- tetragonal Mg-Rh-Zn compound MgRh3Zn2 (P4/mmm): r²SCAN Vzz(Mg) 0.13 ×10²¹ V/m², EFG asymmetry parameter η at the Mg site 0.00, size of the Mg NMR quadrupolar coupling CQ 0.603 MHz, highest pure quadrupole resonance frequency of magnesium 0.181 MHz, Vzz(Zn) -0.14 ×10²¹ V/m², EFG asymmetry parameter η at the Zn site 0.00
- rhombohedral Fr3AuSe2 (francium gold selenide) (R-3c): r2SCAN+rVV10 Vzz(Fr) 13.0 ×10²¹ V/m², EFG asymmetry parameter η at the Fr site 0.81, Vzz(Se) 22.9 ×10²¹ V/m², EFG asymmetry parameter η at the Se site 0.00